At the r2SCAN with HSE06 band edges level, Zr at the Ho position in Ho2Si4CN6 (P21/c) (crystallographic site 4e, x/a = 0.16, y/b = 0.09, z/c = 0.42) (remark: further charges may be stable) shows a unpaired electrons outside 4f shells (charge +1) of 0.00, a unpaired electrons outside 4f shells (charge 0) of 1 and a unpaired electrons outside 4f shells (charge -1) of 2. According to r2SCAN with HSE06 band edges, Pm at the Na position in KNaLaNbO5 (P4/nmm) has a unpaired electrons outside 4f shells (charge +2) of 0.00, a unpaired electrons outside 4f shells (charge +1) of 1 and a unpaired electrons outside 4f shells (charge 0) of 0.00. According to r2SCAN with HSE06 band edges, Pr at the Ba position in BaHf2O5 (C2/m) (4i position, fractional coordinates 0.15, 0, 0.5) (remark: further charges may be stable) has a unpaired electrons outside 4f shells (charge +1) of 0.00 and a unpaired electrons outside 4f shells (charge 0) of 1. At the r2SCAN with HSE06 band edges level, Mg on Tm's site in LaTmO3 (Pnma) shows a unpaired electrons outside 4f shells (charge +1) of 0.00, a unpaired electrons outside 4f shells (charge 0) of 1 and a unpaired electrons outside 4f shells (charge -1) of 0.00. At the r2SCAN+rVV10 with HSE06 band edges level, Er on Zn's site in CsErZnSe3 (Cmcm) (remark: further charges may be stable) shows a unpaired electrons outside 4f shells (charge +1) of 0.00 and a unpaired electrons outside 4f shells (charge 0) of 1. According to r2SCAN with HSE06 band edges, Zr at the Er position in xenotime erbium(III) phosphate has a unpaired electrons outside 4f shells (charge +1) of 0.00 and a unpaired electrons outside 4f shells (charge 0) of 1. According to r2SCAN with HSE06 band edges, Tm on Zn's site in Mg3ZnS4 (P-43m) (remark: further charges may be stable) has a unpaired electrons outside 4f shells (charge +1) of 0.00 and a unpaired electrons outside 4f shells (charge 0) of 1. According to r2SCAN with HSE06 band edges, Nd vacancy in BaNdGaO4 (P212121) has a unpaired electrons outside 4f shells (charge +3) of 0.00, a unpaired electrons outside 4f shells (charge +2) of 1, a unpaired electrons outside 4f shells (charge +1) of 0.00, a unpaired electrons outside 4f shells (charge 0) of 1, a unpaired electrons outside 4f shells (charge -1) of 0.00 and a unpaired electrons outside 4f shells (charge -2) of 1.